First-principles data

According to DFT-r2SCAN, Mg₂Zn₂STe₃ (Pm) has a unit cell volume of 227.7 Å³ and a number of atoms in the cell of 8. At the MACE-MPA-0 (machine-learned potential) level, FeMnSSe (R3m) shows a unit cell volume (hexagonal axes) of 209.6 Å³ and a number of formula units Z of 3. At the DFT-PBEsol level, TiNi₃ (Pmmn) shows a unit cell volume of 90.68 Å³ and a number of formula units Z of 2. According to DFT-r2SCAN, CaCd₂Zn₂Te₅ (R3m) has a unit cell volume (hexagonal axes, Z = 3) of 1021 Å³. At the DFT-PBEsol level, WSi2 (P6/mmm) shows a unit cell volume of 41.16 Å³ and a number of formula units Z of 1. According to r2SCAN+rVV10, Na₂MgSn (P6₃/mmc) has a unit cell volume (8 atoms) of 217.9 Å³. At the DFT-r2SCAN level, Fe₃Co₄Ga (R3̄m) shows a unit cell volume (hexagonal axes) of 274.8 Å³, a number of atoms in the cell of 24 and a volume per atom of 11.45 Å³. At the MACE-MPA-0 (machine-learned potential) level, Rb₅AgO₂Te (P4/mmm) shows a unit cell volume (Z = 1) of 313.3 Å³. According to CHGNet 0.3.0 (machine-learned potential), Ge3Si5 (P3m1) has a unit cell volume (8 atoms) of 173.1 Å³. At the DFT-r2SCAN level, CaHfN₂ (I4₁/amd) shows a unit cell volume (16 atoms) of 206.1 Å³ and a volume per atom of 12.88 Å³. According to DFT-HSE06, Sr4W3O13 (P-1) has a unit cell volume of 1259 Å³ and a number of formula units Z of 4. According to DFT-r2SCAN, Ba4Au3Si20 (Pm-3n) has a unit cell volume (54 atoms) of 1143 Å³.